{"compound": "PtPdSi4", "space_group": "P4/mmm", "method": "HISS", "lowest ω_opt(Γ) (< 0 if imaginary) [cm^-1]": 71.64}
{"compound": "(H3O)(HF)F", "space_group": "P21/c", "method": "r²SCAN+rVV10", "bulk modulus [GPa]": 18}